Computed values

r²SCAN run on Y₂IrAg (Fm3̄m) finished: small-sphere absorption in water over the 400–700 nm range = 22 μm²/μm³, small-sphere absorption in water over the 700–1350 nm range = 9.5 μm²/μm³
r²SCAN run on Mg₅Ni₂Ga₁₂ (Cmmm) finished: small-sphere absorption in water over the 400–700 nm range = 8.3 μm²/μm³, small-sphere absorption in water over the 700–1350 nm range = 2.6 μm²/μm³
r²SCAN run on HfTiPd2 (P4/mmm) finished: small-sphere absorption in water over the 400–700 nm range = 23 μm²/μm³, small-sphere absorption in water over the 700–1350 nm range = 4.7 μm²/μm³
r²SCAN run on ZrNiPtIn (F4̄3m) finished: small-sphere absorption in water over the 400–700 nm range = 14 μm²/μm³, small-sphere absorption in water over the 700–1350 nm range = 8.6 μm²/μm³
r²SCAN run on ZrNiSi (Pnma) finished: small-sphere absorption in water over the 400–700 nm range = 13 μm²/μm³, small-sphere absorption in water over the 700–1350 nm range = 4.2 μm²/μm³
r²SCAN run on Ca4Ag3Sn (Pmm2) finished: small-sphere absorption in water over the 400–700 nm range = 37 μm²/μm³, small-sphere absorption in water over the 700–1350 nm range = 6.5 μm²/μm³
r²SCAN+rVV10 run on Hf₅P₂Te₄ (R3̄m) finished: small-sphere absorption in water over the 400–700 nm range = 14 μm²/μm³, small-sphere absorption in water over the 700–1350 nm range = 5.4 μm²/μm³
r²SCAN run on Mg3Au4Sn (Im-3m) finished: small-sphere absorption in water over the 400–700 nm range = 8.6 μm²/μm³, small-sphere absorption in water over the 700–1350 nm range = 1.5 μm²/μm³